First-principles data

According to HSE12s+SOC, Cs2RbPF6 (Fm-3m) has a lowest optical phonon at the zone centre (negative if imaginary) of -267.2 cm⁻¹.